[hybrid DFT (HSE06)] ScPSe₂S₂ [#2]: computed direct band gap = 2.05 eV, computed E_gap with SO coupling = 1.96 eV
[hybrid DFT (HSE06)] HAsO3 [P-1]: computed direct band gap = 4.93 eV
[hybrid DFT (HSE06)] BGO (Bi₄Ge₃O₁₂): computed direct band gap = 4.99 eV [measured: band gap 4.1 eV (eulytite, 298 K, approximate)]
[hybrid DFT (HSE06)] VP2O7 [P21/c]: computed direct band gap = 2.61 eV
[r2SCAN+rVV10] InErBa₂S₅ [#36] (remark: 4f levels left out): computed direct band gap = 2.17 eV
[hybrid DFT (HSE06)] CsIrP₂O₈ [#12]: computed direct band gap = 1.55 eV
[hybrid DFT (HSE06)] Tm₂O₂S [#164] (remark: 4f levels left out): computed direct band gap = 4.27 eV
[hybrid DFT (HSE06)] MoIBr₃ [#12]: computed direct band gap = 0.70 eV
[hybrid DFT (HSE06)] GeSbSe [#12]: computed direct band gap = 1.14 eV, computed E_gap with SO coupling = 0.53 eV, computed direct gap Eg,dir with spin-orbit coupling included = 1.10 eV
[hybrid DFT (HSE06)] C₄₂H₂₂N₈O₂ [#5]: computed direct band gap = 1.41 eV, computed E_gap with SO coupling = 1.41 eV
[hybrid DFT (HSE06)] ZnCu₂O₄ [#160]: computed direct band gap = 0.75 eV
[GW (G0W0 from r2SCAN)] BiLaBa₂O₆ [#12]: computed direct band gap = 4.10 eV, spectral weight of the quasiparticle peak at the VBM = 0.75, Z_CBM = 0.80, computed E_gap with SO coupling = 3.87 eV, computed direct gap Eg,dir with spin-orbit coupling included = 4.14 eV [measured: optical gap 1.77 eV (monoclinic double perovskite, powder, diffuse reflectance)]
[HSEsol] CsCl-type CsI [#221]: computed direct band gap = 4.89 eV [measured: band gap 6.2 eV]
[hybrid DFT (HSE06)] Lu₂CaO₄ [#62]: computed direct band gap = 5.35 eV
[optB86b-vdW] NbHTe2 [R3m]: computed direct band gap = 1.38 eV
[hybrid DFT (HSE06)] Tl₃KRb₂Br₆ [#12]: computed direct band gap = 4.13 eV, computed E_gap with SO coupling = 3.91 eV, computed direct gap Eg,dir with spin-orbit coupling included = 3.91 eV